With r²SCAN, we obtain for Ta2Ni5 (Ibam, #72) a reflectance at 450 nm of 58 %, a reflectance at 550 nm of 60 %, a reflectance at 633 nm of 60 % and a reflectance at 650 nm of 60 %.

With r²SCAN, we obtain for Ta4VMo5 (P4/mmm, #123) a reflectance at 450 nm of 53 %, a reflectance at 550 nm of 52 %, a reflectance at 633 nm of 54 % and a reflectance at 650 nm of 56 %.

Calculations on Ca2Ga2Al5 (P4/mmm) with r²SCAN yield a reflectance at 450 nm of 69 %, a reflectance at 550 nm of 70 %, a reflectance at 633 nm of 66 % and a reflectance at 650 nm of 66 %.

With r²SCAN, we obtain for Mn3Ge (Pm-3n) a reflectance at 450 nm of 48 %, a reflectance at 550 nm of 47 %, a reflectance at 633 nm of 48 % and a reflectance at 650 nm of 48 %.

With r²SCAN+rVV10, we obtain for Y6InAs2Se3 (C2/m, #12) a reflectance at 450 nm of 31 %, a reflectance at 550 nm of 28 %, a reflectance at 633 nm of 31 % and a reflectance at 650 nm of 33 %.

Calculations on DyZn2 (Imma) with r²SCAN yield a reflectance at 450 nm of 43 %, a reflectance at 550 nm of 54 %, a reflectance at 633 nm of 57 % and a reflectance at 650 nm of 58 %.

With r²SCAN, we obtain for Tm2Al3Si2 (C2/m, #12) a reflectance at 450 nm of 58 %, a reflectance at 550 nm of 58 %, a reflectance at 633 nm of 57 % and a reflectance at 650 nm of 57 %.

With r²SCAN, we obtain for Mg3Ag2Ga4Al2 (P-3m1, #164) a reflectance at 450 nm of 70 %, a reflectance at 550 nm of 71 %, a reflectance at 633 nm of 68 % and a reflectance at 650 nm of 67 %.

With r²SCAN, we obtain for ErFe2Si2 (I4/mmm, #139) a reflectance at 450 nm of 39 %, a reflectance at 550 nm of 46 %, a reflectance at 633 nm of 47 % and a reflectance at 650 nm of 48 %.

Calculations on In2TaF8 (P-1) with r²SCAN+rVV10 yield a reflectance at 450 nm of 10 %, a reflectance at 550 nm of 6 %, a reflectance at 633 nm of 5 % and a reflectance at 650 nm of 4 %.

Calculations on CaPdCuAl (R3m) with r²SCAN yield a reflectance at 450 nm of 52 %, a reflectance at 550 nm of 63 %, a reflectance at 633 nm of 69 % and a reflectance at 650 nm of 70 %.

With r²SCAN, we obtain for Ni2Zn (P-3m1, #164) a reflectance at 450 nm of 52 %, a reflectance at 550 nm of 60 %, a reflectance at 633 nm of 63 % and a reflectance at 650 nm of 63 %.

With r²SCAN, we obtain for BaIn2Sn2 (I4/mmm) a reflectance at 450 nm of 60 %, a reflectance at 550 nm of 58 %, a reflectance at 633 nm of 56 % and a reflectance at 650 nm of 57 %.

Calculations on ScPdPt (Cmcm) with r²SCAN yield a reflectance at 450 nm of 52 %, a reflectance at 550 nm of 52 %, a reflectance at 633 nm of 49 % and a reflectance at 650 nm of 50 %.

With r²SCAN, we obtain for SrPd4Pt (Cmmm, #65) a reflectance at 450 nm of 59 %, a reflectance at 550 nm of 61 %, a reflectance at 633 nm of 63 % and a reflectance at 650 nm of 63 %.

Calculations on ScCu2P2 (P-3m1, #164) with r²SCAN yield a reflectance at 450 nm of 35 %, a reflectance at 550 nm of 35 %, a reflectance at 633 nm of 35 % and a reflectance at 650 nm of 34 %.

With r²SCAN, we obtain for YCo4Zn (F-43m, #216) a reflectance at 450 nm of 54 %, a reflectance at 550 nm of 60 %, a reflectance at 633 nm of 64 % and a reflectance at 650 nm of 66 %.

Calculations on CrMnRuGe (F-43m, #216) with r²SCAN yield a reflectance at 450 nm of 45 %, a reflectance at 550 nm of 48 %, a reflectance at 633 nm of 48 % and a reflectance at 650 nm of 48 %.

With r²SCAN, we obtain for LaYAl4 (F-43m, #216) a reflectance at 450 nm of 57 %, a reflectance at 550 nm of 63 %, a reflectance at 633 nm of 62 % and a reflectance at 650 nm of 63 %.

Calculations on Pd3Pt2Cu3 (Immm, #71) with r²SCAN yield a reflectance at 450 nm of 62 %, a reflectance at 550 nm of 67 %, a reflectance at 633 nm of 71 % and a reflectance at 650 nm of 72 %.

Calculations on Ca4TlPb3 (P4/mmm, #123) with r²SCAN yield a reflectance at 450 nm of 36 %, a reflectance at 550 nm of 66 %, a reflectance at 633 nm of 80 % and a reflectance at 650 nm of 82 %.

With r²SCAN, we obtain for Ba2CdAl7 (P-4m2, #115) a reflectance at 450 nm of 63 %, a reflectance at 550 nm of 61 %, a reflectance at 633 nm of 60 % and a reflectance at 650 nm of 59 %.

With r²SCAN, we obtain for GdNiSi2 (Cmcm) a reflectance at 450 nm of 45 %, a reflectance at 550 nm of 48 %, a reflectance at 633 nm of 49 % and a reflectance at 650 nm of 49 %.

With r²SCAN, we obtain for LaYIrZn (F-43m, #216) a reflectance at 450 nm of 50 %, a reflectance at 550 nm of 39 %, a reflectance at 633 nm of 39 % and a reflectance at 650 nm of 40 %.

With r²SCAN, we obtain for Mg5Ga2Al (P63/mmc, #194) a reflectance at 450 nm of 77 %, a reflectance at 550 nm of 77 %, a reflectance at 633 nm of 72 % and a reflectance at 650 nm of 70 %.

With r²SCAN, we obtain for Co4NiPt (Pmmm, #47) a reflectance at 450 nm of 62 %, a reflectance at 550 nm of 65 %, a reflectance at 633 nm of 66 % and a reflectance at 650 nm of 67 %.

Calculations on Ca2LaScS4 (P2/m) with r²SCAN yield a reflectance at 450 nm of 8 %, a reflectance at 550 nm of 10 %, a reflectance at 633 nm of 12 % and a reflectance at 650 nm of 15 %.

With r²SCAN, we obtain for Sr3Ag4Ge4 (Immm) a reflectance at 450 nm of 38 %, a reflectance at 550 nm of 40 %, a reflectance at 633 nm of 40 % and a reflectance at 650 nm of 40 %.

Calculations on Au5Ga2Al2 (P-1) with r²SCAN yield a reflectance at 450 nm of 67 %, a reflectance at 550 nm of 67 %, a reflectance at 633 nm of 68 % and a reflectance at 650 nm of 68 %.

With r²SCAN, we obtain for Zr4SnSiC2 (P-6m2, #187) a reflectance at 450 nm of 49 %, a reflectance at 550 nm of 48 %, a reflectance at 633 nm of 49 % and a reflectance at 650 nm of 50 %.

With r²SCAN+rVV10, we obtain for Ca2PtBi (P4/mmm, #123) a reflectance at 450 nm of 54 %, a reflectance at 550 nm of 73 %, a reflectance at 633 nm of 76 % and a reflectance at 650 nm of 76 %.

Calculations on FePd2Au (P4/mmm, #123) with r²SCAN yield a reflectance at 450 nm of 64 %, a reflectance at 550 nm of 69 %, a reflectance at 633 nm of 68 % and a reflectance at 650 nm of 69 %.